DFT results

[PBE+D3(BJ)] GaInS2 (P-3m1), atomically thin sheet, 4 layers thick: cleaving energy = 0.3 J m-2
[LDA] orthorhombic Sb2Se3 (Pnma), atomically thin sheet, 1-layer: cleaving energy = 0.4 J m-2